DFT results

* La2RuAuIn (P21/m): r2SCAN plasma frequency 2.64 eV, rms Fermi velocity 3.59 ×10⁵ m/s, resistivity times mean free path 27.3 ×10⁻¹⁶ Ω m², lowest plasma frequency 2.47 eV, highest plasma frequency 2.78 eV, resistivity times mean free path along best axis 25.9 ×10⁻¹⁶ Ω m²
* HfNiCu (Cmmm): r2SCAN plasma frequency 4.13 eV, rms Fermi velocity 5.24 ×10⁵ m/s, resistivity times mean free path 16.0 ×10⁻¹⁶ Ω m², lowest plasma frequency 3.53 eV, highest plasma frequency 4.51 eV, resistivity times mean free path along best axis 14.5 ×10⁻¹⁶ Ω m²
* Sc₃IrAg (Cmcm, No. 63): r2SCAN plasma frequency 3.28 eV, rms Fermi velocity 3.75 ×10⁵ m/s, resistivity times mean free path 18.1 ×10⁻¹⁶ Ω m², lowest plasma frequency 2.24 eV, highest plasma frequency 3.76 eV, resistivity times mean free path along best axis 14.2 ×10⁻¹⁶ Ω m²
* Hf₄GaC₂ (Cmcm, No. 63): r2SCAN plasma frequency 3.69 eV, rms Fermi velocity 4.44 ×10⁵ m/s, resistivity times mean free path 16.9 ×10⁻¹⁶ Ω m², lowest plasma frequency 2.69 eV, highest plasma frequency 4.77 eV, resistivity times mean free path along best axis 10.7 ×10⁻¹⁶ Ω m²
* IrTeSe2 (P1): r2SCAN plasma frequency 0.45 eV, rms Fermi velocity 2.41 ×10⁵ m/s, resistivity times mean free path 638 ×10⁻¹⁶ Ω m², lowest plasma frequency 0.21 eV, highest plasma frequency 0.60 eV, resistivity times mean free path along best axis 408 ×10⁻¹⁶ Ω m²
* MnCrNbTe4 (Cm): r2SCAN plasma frequency 0.74 eV, rms Fermi velocity 1.55 ×10⁵ m/s, resistivity times mean free path 157 ×10⁻¹⁶ Ω m², lowest plasma frequency 0.48 eV, highest plasma frequency 0.99 eV, resistivity times mean free path along best axis 94.9 ×10⁻¹⁶ Ω m²
* Tl₃Ce₃VSe₈ (R3̄m, No. 166): r2SCAN+rVV10 plasma frequency 0.12 eV, rms Fermi velocity 0.11 ×10⁵ m/s, resistivity times mean free path 476 ×10⁻¹⁶ Ω m², lowest plasma frequency 0.05 eV, highest plasma frequency 0.14 eV, resistivity times mean free path along best axis 352 ×10⁻¹⁶ Ω m²
* BaPd₂PtIn₄ (R3̄m, No. 166): r2SCAN plasma frequency 4.86 eV, rms Fermi velocity 7.77 ×10⁵ m/s, resistivity times mean free path 17.3 ×10⁻¹⁶ Ω m², lowest plasma frequency 2.64 eV, highest plasma frequency 5.66 eV, resistivity times mean free path along best axis 13.1 ×10⁻¹⁶ Ω m²
* In14SnSb (Amm2): r2SCAN plasma frequency 6.43 eV, rms Fermi velocity 9.57 ×10⁵ m/s, resistivity times mean free path 12.4 ×10⁻¹⁶ Ω m², lowest plasma frequency 5.35 eV, highest plasma frequency 7.26 eV, resistivity times mean free path along best axis 9.82 ×10⁻¹⁶ Ω m²
* BaY2Si6 (P6/mmm): r2SCAN plasma frequency 5.20 eV, rms Fermi velocity 6.61 ×10⁵ m/s, resistivity times mean free path 12.8 ×10⁻¹⁶ Ω m², lowest plasma frequency 3.82 eV, highest plasma frequency 5.76 eV, resistivity times mean free path along best axis 10.8 ×10⁻¹⁶ Ω m²
* YNiRh₂Ga₄ (R3̄m, No. 166): r2SCAN plasma frequency 4.59 eV, rms Fermi velocity 5.12 ×10⁵ m/s, resistivity times mean free path 14.2 ×10⁻¹⁶ Ω m², lowest plasma frequency 2.74 eV, highest plasma frequency 5.27 eV, resistivity times mean free path along best axis 11.4 ×10⁻¹⁶ Ω m²
* Sr4Rh (Fdd2): r2SCAN plasma frequency 2.28 eV, rms Fermi velocity 3.82 ×10⁵ m/s, resistivity times mean free path 38.4 ×10⁻¹⁶ Ω m², lowest plasma frequency 2.00 eV, highest plasma frequency 2.49 eV, resistivity times mean free path along best axis 34.4 ×10⁻¹⁶ Ω m²
* Hf5MnSn2 (I4/mcm): r2SCAN plasma frequency 2.82 eV, rms Fermi velocity 3.33 ×10⁵ m/s, resistivity times mean free path 23.4 ×10⁻¹⁶ Ω m², lowest plasma frequency 1.89 eV, highest plasma frequency 4.09 eV, resistivity times mean free path along best axis 12.0 ×10⁻¹⁶ Ω m²
* ScHf3Fe4 (R-3m): r2SCAN plasma frequency 4.54 eV, rms Fermi velocity 6.81 ×10⁵ m/s, resistivity times mean free path 16.2 ×10⁻¹⁶ Ω m², lowest plasma frequency 4.53 eV, highest plasma frequency 4.54 eV, resistivity times mean free path along best axis 16.2 ×10⁻¹⁶ Ω m²
* Mg2Cu3In3 (P63/mcm): r2SCAN plasma frequency 6.35 eV, rms Fermi velocity 9.96 ×10⁵ m/s, resistivity times mean free path 12.8 ×10⁻¹⁶ Ω m², lowest plasma frequency 5.98 eV, highest plasma frequency 7.04 eV, resistivity times mean free path along best axis 11.1 ×10⁻¹⁶ Ω m²
* RhCu₇ (Fm3̄m, No. 225): r2SCAN plasma frequency 5.41 eV, rms Fermi velocity 5.33 ×10⁵ m/s, resistivity times mean free path 9.92 ×10⁻¹⁶ Ω m²
* LaYCo17 (R3m): r2SCAN plasma frequency 3.22 eV, rms Fermi velocity 2.35 ×10⁵ m/s, resistivity times mean free path 18.5 ×10⁻¹⁶ Ω m², lowest plasma frequency 3.12 eV, highest plasma frequency 3.41 eV, resistivity times mean free path along best axis 17.4 ×10⁻¹⁶ Ω m²
* LaCuGa3 (I-4m2): r2SCAN plasma frequency 4.74 eV, rms Fermi velocity 7.87 ×10⁵ m/s, resistivity times mean free path 17.8 ×10⁻¹⁶ Ω m², lowest plasma frequency 4.27 eV, highest plasma frequency 4.96 eV, resistivity times mean free path along best axis 16.8 ×10⁻¹⁶ Ω m²
* K₄Ce₃HfSe₈ (R3̄m, No. 166): r2SCAN+rVV10 plasma frequency 1.05 eV, rms Fermi velocity 1.65 ×10⁵ m/s, resistivity times mean free path 77.8 ×10⁻¹⁶ Ω m², lowest plasma frequency 0.88 eV, highest plasma frequency 1.13 eV, resistivity times mean free path along best axis 67.2 ×10⁻¹⁶ Ω m²
* Sr₄Bi₂Sb (I4̄2d, No. 122): r2SCAN+rVV10 plasma frequency 1.72 eV, rms Fermi velocity 2.21 ×10⁵ m/s, resistivity times mean free path 41.7 ×10⁻¹⁶ Ω m², lowest plasma frequency 1.67 eV, highest plasma frequency 1.75 eV, resistivity times mean free path along best axis 40.3 ×10⁻¹⁶ Ω m²
* BaCaCuS3 (C2/m): r2SCAN plasma frequency 1.11 eV, rms Fermi velocity 1.63 ×10⁵ m/s, resistivity times mean free path 70.6 ×10⁻¹⁶ Ω m², lowest plasma frequency 0.34 eV, highest plasma frequency 1.70 eV, resistivity times mean free path along best axis 32.3 ×10⁻¹⁶ Ω m²
* La₂Zn₃InGa₄ (P4̄m2, No. 115): r2SCAN plasma frequency 3.98 eV, rms Fermi velocity 6.55 ×10⁵ m/s, resistivity times mean free path 23.2 ×10⁻¹⁶ Ω m², lowest plasma frequency 2.59 eV, highest plasma frequency 4.52 eV, resistivity times mean free path along best axis 19.3 ×10⁻¹⁶ Ω m²
* CaRuIrGa₂ (P4/nmm, No. 129): r2SCAN plasma frequency 4.11 eV, rms Fermi velocity 5.21 ×10⁵ m/s, resistivity times mean free path 16.0 ×10⁻¹⁶ Ω m², lowest plasma frequency 3.12 eV, highest plasma frequency 4.52 eV, resistivity times mean free path along best axis 12.8 ×10⁻¹⁶ Ω m²
* MnRh₅Pd₂ (I4/mmm, No. 139): r2SCAN plasma frequency 4.47 eV, rms Fermi velocity 2.83 ×10⁵ m/s, resistivity times mean free path 7.88 ×10⁻¹⁶ Ω m², lowest plasma frequency 3.54 eV, highest plasma frequency 4.87 eV, resistivity times mean free path along best axis 6.92 ×10⁻¹⁶ Ω m²